First-principles data

Task: estimate the r²SCAN result for Pd8Al2S in C2/m.
Answer: imaginary dielectric function ε2 (interband only) at 0.5 eV 66, imaginary dielectric function ε2 (interband only) at 0.75 eV 41, imaginary dielectric function ε2 (interband only) at 1 eV 30, imaginary dielectric function ε2 (interband only) at 1.25 eV 25, imaginary dielectric function ε2 (interband only) at 1.5 eV 22 and imaginary dielectric function ε2 (interband only) at 2 eV 19

Q: What does r²SCAN give for Y3Pt4Zn4 in Immm?
A: The density of states at the Fermi level with spin-orbit coupling is 0.49 per eV per atom and the atomisation energy per atom including spin-orbit effects is 4.47 eV atom⁻¹.

Q: What does r²SCAN give for NdMnSbO in P4/nmm?
A: The Curie–Weiss temperature excluding 4f moments is -2260 K.

Q: What does r²SCAN+rVV10 give for FeCo (110)/MoO3 (100) (remark: this method failed a lab check: work of separation)?
A: The W_sep is 1.75 J/m2.

Task: estimate the r²SCAN result for Ca4RhP in P4/mmm.
Answer: rigidity modulus 11.7 GPa, Young's modulus 32.2 GPa, Poisson's ratio (μ) 0.37, ρ_calc 2.99 g/cm³, bulk modulus (K) 42.5 GPa and Ranganathan–Ostoja-Starzewski anisotropy index 21

Q: What does r²SCAN+rVV10 give for MgSe2 (100)/PbTe (100)?
A: The W_sep is 0.63 J/m2, the shortest nearest-neighbour distance across the interface is 2.96 Å and the interface dipole Δ is 0.34 eV.

Q: What does r²SCAN+rVV10 give for C7H11NO5 in P-1?
A: The convex hull distance ΔE_hull is 162 meV atom⁻¹, the cohesive energy per atom is 4.65 eV atom⁻¹ and the ρ_calc is 1.54 g/cm³.

Task: estimate the r²SCAN result for YMn2P2 in I4/mmm.
Answer: average Bader charge of Y 1.74 e, average Bader charge of Mn 0.57 e and average Bader charge of P -1.44 e

Q: What does r²SCAN+rVV10 give for Hf5Al3N (10-10)/rhombohedral BaTiO3 (11-20)?
A: The shortest nearest-neighbour distance across the interface is 1.88 Å and the interface dipole Δ is 1.11 eV.

Q: What does r²SCAN+rVV10 give for Cs3Ag3Sb2 in R-3m?
A: The convex hull distance ΔE_hull is 0.0 meV atom⁻¹, the cohesive energy per atom is 2.60 eV atom⁻¹, the ρ_calc is 5.54 g/cm³ and the spin-orbit-corrected formation energy per atom is -0.419 eV atom⁻¹.

Q: What does r²SCAN give for Pd15GaBi4 in P4/mmm?
A: The unscreened free-carrier plasma energy ħω_p is 3.23 eV, the minimum unscreened ħω_p over polarizations is 2.51 eV, the quasi-static Q_LSPR (−ε1/ε2) at 633 nm is 0.20, the solar absorptivity of the opaque material is 38 %, the luminous transmittance T_lum for a 10 nm thin film is 14 % and the spectral width of the indefinite-permittivity range is 0.00 eV.

Q: What does PET-OMat-S+D3(BJ) (machine-learned potential) give for AgSbS2 in Pnma ((010)-plane biaxial strain: +1%)?
A: The elastic strain energy is 1.000 meV atom⁻¹ and the average in-plane normal stress (+ tensile, − compressive) is 0.703 GPa.

Task: estimate the r²SCAN result for NdNiSi2 in Cmcm.
Answer: electron-phonon interaction constant λel-ph 0.39, share of the total EPC constant due to the three lowest-frequency phonon branches 18 %, superconducting transition temperature neglecting 4f magnetic moments 0.31 K, superconducting transition temperature from an anisotropic calculation without 4f moments 0.36 K, McMillan Tc neglecting 4f magnetic moments 0.37 K and Allen–Dynes Tc neglecting 4f magnetic moments 0.37 K

Task: estimate the r²SCAN result for SrCu2Si in R-3m (remark: metallic, and in good metals electrons carry most of the heat).
Answer: K/G 1.87, P-wave velocity VP 4.82 km s⁻¹, transverse sound velocity 2.69 km s⁻¹, mean sound velocity vm 3.00 km s⁻¹, TD 331 K and κL,min 0.78 W m-1 K-1

Q: What does HSE06 + SOC give for holes in Mg3HgO4 in Cmmm?
A: The thermoelectric power at 600 K and a carrier density of 1e+18 cm⁻³ is 690 μV/K, the thermoelectric power at 600 K and a carrier density of 1e+19 cm⁻³ is 491 μV/K, the thermoelectric power at 600 K and a carrier density of 1e+20 cm⁻³ is 294 μV/K and the thermoelectric power at 600 K and a carrier density of 1e+21 cm⁻³ is 113 μV/K.

Q: What does r²SCAN give for BaBiBO4 in C2/m?
A: The V/N is 15.7 Å3/atom.